| compound | symmetry | case | functional | remark | maximum zone-center phonon frequency (no LO-TO splitting) [cm⁻¹] |
|---|---|---|---|---|---|
| Y3Sc2InN6 | C2/m | +3.6% uniaxial strain along [010], other dimensions held | r²SCAN | without LO-TO splitting | 600 |
| Cu2CdSiSe4 | Pmn21 | +2% uniaxial strain along [100], other dimensions held | PET-OMat-S (machine-learned potential) | without LO-TO splitting | 383 |
| Pt₂Cu₃ | I4/mmm | - | SevenNet-0 (machine-learned potential) | without LO-TO splitting | 248 |
| ordered Al₀.₅Ga₁.₅S₃ | P1 | - | B3LYP | without LO-TO splitting | 484 |
| W₂RuPt | P4/mmm | - | r²SCAN | without LO-TO splitting | 215 |
| Ti5Cr | Cmmm | - | r²SCAN | without LO-TO splitting | 281 |
| CuAl | Pm3̄m | +1.6% (001) biaxial strain | PET-OMat-S (machine-learned potential) | without LO-TO splitting | 247 |
| ScZn₂SbO₆ | R3 | +2.4% [0001] uniaxial strain | r²SCAN | without LO-TO splitting | 710 |
| WNb₂Al | P4/mmm | - | HSE06 | without LO-TO splitting | 311 |
| C₂N₂O₆S₂ | C2/c | under 3 GPa pressure | r²SCAN+D3(BJ) | without LO-TO splitting | 1731 |
| CdZnSeTe | Cc | - | LDA | without LO-TO splitting | 222 |
| Na₂Li₂CaP₂ | R3̄m | ε = -2.4% along [11̄00], all other strain components zero | r²SCAN | without LO-TO splitting | 442 |
| Lu7InO12 | Pm | - | PBEsol | without LO-TO splitting | 613 |
| Mg3ZnTe4 | P-43m | +4.5% biaxial strain in the (111) plane | r²SCAN+D3(BJ)-ATM | without LO-TO splitting | 265 |
| Ta₃VC₂Si₂ | Pm | - | SevenNet-l3i5 (machine-learned potential) | without LO-TO splitting | 601 |
| CaAu2SiSe4 | I222 | - | PBEsol | doubtful: it relaxed to a cell whose proportions differ from the given one's by over 8%; without LO-TO splitting | 407 |
| CoAlCr₄S₈ | F4̄3m | - | r²SCAN | without LO-TO splitting | 423 |
| YWN₃ | P2₁/m | - | r²SCAN | without LO-TO splitting | 962 |
| Ba₄Nb₂O₉ | P3̄m1 | - | r²SCAN | has imaginary modes; without LO-TO splitting | 818 |
| Hg2CdTe3 | P-3m1 | - | PET-OMat-S (machine-learned potential) | without LO-TO splitting | 94 |
| Sc₂PtPdGa₂ | P6̄m2 | - | SevenNet-l3i5 (machine-learned potential) | without LO-TO splitting | 256 |
| SrCaPt6Al4 | P6/mmm | - | HSE06 | without LO-TO splitting | 427 |
| MnCo₂Pd | P4mm | under 9 GPa pressure | PET-OMat-S (machine-learned potential) | without LO-TO splitting | 275 |
| strontium hydroxide | Pnma | - | r²SCAN | without LO-TO splitting | 3784 |
| Cs₄USe₅ | I4 | - | r²SCAN+rVV10 | without LO-TO splitting | 214 |
| ordered GaP₀.₂As₀.₂Sb₀.₆ | R3m | - | BEEF-vdW | without LO-TO splitting | 322 |
| Pt₃Pd₃Ag₃CdIn₂ | Cmm2 | - | PET-OMat-S (machine-learned potential) | without LO-TO splitting | 179 |
| BiRhBr₆ | C2 | - | LDA | without LO-TO splitting | 265 |
| ZrPtRuZn | F-43m | - | PBEsol | without LO-TO splitting | 208 |
| Sr₂PtCo₃ | R3̄m | - | PBEsol | without LO-TO splitting | 198 |
| AuAg₃ | I4/mmm | - | PBEsol | without LO-TO splitting | 172 |
| ZrZn₃ | Pm3̄m | - | PBEsol | without LO-TO splitting | 224 |